compound; space group; theory; result
InLi2S4Sc; P2/m; DFT-r2SCAN; "V_zz(Sc) 0.55 ×10²¹ V/m²; asymmetry parameter of the electric field gradient at Sc 0.14; magnitude of C_Q(Sc) 2.91 MHz; highest-frequency Sc NQR line 0.623 MHz; V_zz(In) 2.37 ×10²¹ V/m²; asymmetry parameter of the electric field gradient at In 0.22"
SrVHTeO6; P21/c; DFT-r2SCAN; "V_zz(Sr) 4.41 ×10²¹ V/m²; asymmetry parameter of the electric field gradient at Sr 0.53; magnitude of C_Q(Sr) 32.5 MHz; highest-frequency Sr NQR line 5.29 MHz; V_zz(V) -3.09 ×10²¹ V/m²; asymmetry parameter of the electric field gradient at V 0.69"
AlIn5Sr; P4/mmm; DFT-r2SCAN; "V_zz(Sr) 0.68 ×10²¹ V/m²; asymmetry parameter of the electric field gradient at Sr 0.00; magnitude of C_Q(Sr) 5.01 MHz; highest-frequency Sr NQR line 0.836 MHz; V_zz(Al) -0.14 ×10²¹ V/m²; asymmetry parameter of the electric field gradient at Al 0.00"
Ti2CoNiPt2Zn2; P-4m2; DFT-r2SCAN; "V_zz(Ti) -0.37 ×10²¹ V/m²; asymmetry parameter of the electric field gradient at Ti 0.87; magnitude of C_Q(Ti) 2.22 MHz; highest-frequency Ti NQR line 0.436 MHz; V_zz(Co) -0.02 ×10²¹ V/m²; V_zz(Zn) -0.13 ×10²¹ V/m²"
Ir2MnNi6; P-1; DFT-r2SCAN; "V_zz(Mn) -2.26 ×10²¹ V/m²; asymmetry parameter of the electric field gradient at Mn 0.20; magnitude of C_Q(Mn) 18.0 MHz; highest-frequency Mn NQR line 5.36 MHz"
Br9Cs3Pu2Rb; C2/m; r2SCAN+U; "V_zz(Rb) -4.31 ×10²¹ V/m²; asymmetry parameter of the electric field gradient at Rb 0.03; magnitude of C_Q(Rb) 13.9 MHz; highest-frequency Rb NQR line 6.95 MHz"
Al4Fe3Mn; P4/mmm; DFT-r2SCAN; "V_zz(Mn) 5.32 ×10²¹ V/m²; asymmetry parameter of the electric field gradient at Mn 0.00; magnitude of C_Q(Mn) 42.4 MHz; highest-frequency Mn NQR line 12.7 MHz"
In9Sc2Sr3; Immm; DFT-r2SCAN; "V_zz(Sc) -0.60 ×10²¹ V/m²; asymmetry parameter of the electric field gradient at Sc 0.44; magnitude of C_Q(Sc) 3.19 MHz; highest-frequency Sc NQR line 0.671 MHz"
La5Zr3N8; R-3m; DFT-r2SCAN; "V_zz(Zr) 5.08 ×10²¹ V/m²; asymmetry parameter of the electric field gradient at Zr 0.42; magnitude of C_Q(Zr) 21.6 MHz; highest-frequency Zr NQR line 6.28 MHz"
Ti4Ga3; P63/m; DFT-r2SCAN; "V_zz(Ga) -4.51 ×10²¹ V/m²; asymmetry parameter of the electric field gradient at Ga 0.98; magnitude of C_Q(Ga) 18.6 MHz; highest-frequency Ga NQR line 10.7 MHz"
CaGa6; P4/mmm; DFT-r2SCAN; "V_zz(Ca) -0.36 ×10²¹ V/m²; asymmetry parameter of the electric field gradient at Ca 0.00; magnitude of C_Q(Ca) 0.355 MHz; highest-frequency Ca NQR line 0.076 MHz"
V2WSi2; P4/mbm; DFT-r2SCAN; "V_zz(V) -1.13 ×10²¹ V/m²; asymmetry parameter of the electric field gradient at V 0.36; magnitude of C_Q(V) 1.42 MHz; highest-frequency V NQR line 0.300 MHz; V_zz(W) 8.68 ×10²¹ V/m²; asymmetry parameter of the electric field gradient at W 0.00"